DFT results

1. Sn3Pt2MgCa2 in #8: r2SCAN width of the energy range where the principal components of Re ε differ in sign 0.00 eV, absorptive part ε_2 of the interband dielectric function averaged from 800 to 2500 nm 27
2. Bi3La10Te3 in #189: r²SCAN+rVV10 width of the energy range where the principal components of Re ε differ in sign 0.00 eV, absorptive part ε_2 of the interband dielectric function averaged from 800 to 2500 nm 27
3. Pd8SbAs2 in #12: r2SCAN width of the energy range where the principal components of Re ε differ in sign 0.00 eV, absorptive part ε_2 of the interband dielectric function averaged from 800 to 2500 nm 38
4. Rh6ZrMg5 in #65: r2SCAN width of the energy range where the principal components of Re ε differ in sign 0.00 eV, absorptive part ε_2 of the interband dielectric function averaged from 800 to 2500 nm 29
5. Pd3RhZr8 in #123: r2SCAN width of the energy range where the principal components of Re ε differ in sign 0.00 eV, absorptive part ε_2 of the interband dielectric function averaged from 800 to 2500 nm 37
6. MgZn2Ga8 in C2/m: r2SCAN width of the energy range where the principal components of Re ε differ in sign 0.00 eV, absorptive part ε_2 of the interband dielectric function averaged from 800 to 2500 nm 109
7. Zn4IrY5 in #123: r2SCAN width of the energy range where the principal components of Re ε differ in sign 0.00 eV, absorptive part ε_2 of the interband dielectric function averaged from 800 to 2500 nm 18
8. ScAgZn in P63/mmc: r2SCAN width of the energy range where the principal components of Re ε differ in sign 0.00 eV, absorptive part ε_2 of the interband dielectric function averaged from 800 to 2500 nm 41